Simulation summary

Q: What does hybrid DFT (HSE06) give for TlTi<sub>2</sub>Br<sub>6</sub> (No. 12)?
A: The largest sphere-integrated Ti moment magnitude is 1.24 μB.

Task: estimate the hybrid DFT (HSE06) result for Ag<sub>2</sub>HgCdF<sub>8</sub> (No. 22).
Answer: largest sphere-integrated Ag moment magnitude 0.63 μB

Q: What does hybrid DFT (HSE06) give for CuNi2TeO6 (P1)?
A: The largest sphere-integrated Ni moment magnitude is 1.70 μB and the largest sphere-integrated Cu moment magnitude is 0.77 μB.

Q: What does hybrid DFT (HSE06) give for ScAlV<sub>2</sub>O<sub>6</sub> (No. 1)?
A: The largest sphere-integrated V moment magnitude is 1.54 μB.

Q: What does hybrid DFT (HSE06) give for TaVO4 (I41md)?
A: The largest sphere-integrated V moment magnitude is 1.54 μB.

Q: What does hybrid DFT (HSE06) give for Sc<sub>7</sub>V<sub>9</sub>O<sub>24</sub> (No. 1)?
A: The largest sphere-integrated V moment magnitude is 1.57 μB.

Q: What does hybrid DFT (HSE06) give for BaMn4O8 (I4/m)?
A: The largest sphere-integrated Mn moment magnitude is 3.08 μB.

Q: What does hybrid DFT (HSE06) give for Zn<sub>2</sub>VO<sub>4</sub> (No. 74)?
A: The largest sphere-integrated V moment magnitude is 0.79 μB.

Q: What does hybrid DFT (HSE06) give for HfNbTe<sub>4</sub> (No. 10)?
A: The largest sphere-integrated Nb moment magnitude is 0.59 μB.

Q: What does hybrid DFT (HSE06) give for K<sub>2</sub>FeCl<sub>2</sub>F<sub>2</sub> (No. 12)?
A: The largest sphere-integrated Fe moment magnitude is 3.34 μB.

Task: estimate the hybrid DFT (HSE06) result for CuFe2(P2O7)2 (P21/c).
Answer: largest sphere-integrated Fe moment magnitude 4.07 μB and largest sphere-integrated Cu moment magnitude 0.76 μB